DFT results

Within DFT (r2SCAN), CaRhIr (Imma) is found to have an absorptive part of the interband relative permittivity at 0.5 eV of 69, an absorptive part of the interband relative permittivity at 0.75 eV of 47, an absorptive part of the interband relative permittivity at 1 eV of 38, an absorptive part of the interband relative permittivity at 1.25 eV of 54, an absorptive part of the interband relative permittivity at 1.5 eV of 61 and an absorptive part of the interband relative permittivity at 2 eV of 28.